First-principles data

Cs4B9S9 [P-1] by DFT (r2SCAN) → mean Bader effective charge Q_B of Cs 0.84 e, mean Bader effective charge Q_B of B 0.89 e, mean Bader effective charge Q_B of S -1.26 e
FeV4S8 [P63/mmc] by DFT (r2SCAN) → mean Bader effective charge Q_B of Fe 1.13 e, mean Bader effective charge Q_B of V 1.46 e, mean Bader effective charge Q_B of S -0.87 e
Bi2CaY2 [P4/mbm] by r2SCAN+rVV10 → mean Bader effective charge Q_B of Y 1.45 e, mean Bader effective charge Q_B of Bi -1.93 e
IrRhY2 [P4/mmm] by DFT (r2SCAN) → mean Bader effective charge Q_B of Y 1.65 e, mean Bader effective charge Q_B of Rh -1.45 e, mean Bader effective charge Q_B of Ir -1.86 e
Sc2Zn6Zr [P6/mmm] by DFT (r2SCAN) → mean Bader effective charge Q_B of Sc 1.52 e, mean Bader effective charge Q_B of Zr 1.36 e, mean Bader effective charge Q_B of Zn -0.73 e
Rb3Ba2USe6 [C2/m] by r2SCAN+rVV10 → mean Bader effective charge Q_B of Rb 0.79 e, mean Bader effective charge Q_B of Ba 1.43 e, mean Bader effective charge Q_B of U 2.05 e, mean Bader effective charge Q_B of Se -1.22 e
GaMgSr3 [Cmcm] by DFT (r2SCAN) → mean Bader effective charge Q_B of Sr 1.08 e, mean Bader effective charge Q_B of Mg -1.16 e, mean Bader effective charge Q_B of Ga -2.06 e
Sn2Ta3Ti3 [R32] by DFT (r2SCAN) → mean Bader effective charge Q_B of Ti 1.02 e, mean Bader effective charge Q_B of Ta -0.18 e, mean Bader effective charge Q_B of Sn -1.26 e
Ba4MgAg [P4/mmm] by DFT (r2SCAN) → mean Bader effective charge Q_B of Ba 0.69 e, mean Bader effective charge Q_B of Mg -1.25 e, mean Bader effective charge Q_B of Ag -1.51 e
BiPd5Sn [P4/mmm] by DFT (r2SCAN) → mean Bader effective charge Q_B of Pd -0.27 e, mean Bader effective charge Q_B of Sn 0.86 e, mean Bader effective charge Q_B of Bi 0.50 e
Cu3Pt2 [C2/m] by DFT (r2SCAN) → mean Bader effective charge Q_B of Pt -0.47 e, mean Bader effective charge Q_B of Cu 0.31 e
Al2Mg3Sr [C2/m] by DFT (r2SCAN) → mean Bader effective charge Q_B of Sr 1.35 e, mean Bader effective charge Q_B of Mg 1.26 e, mean Bader effective charge Q_B of Al -2.57 e